Computed values

HSE06 hybrid DFT gives Zn2In2RhVO9 (No. 12) a unit cell volume of 733.2 Å³ and a number of formula units Z of 4. r2SCAN meta-GGA gives YScB2O6 (No. 2) a unit cell volume of 306.0 Å³ and a number of formula units Z of 3.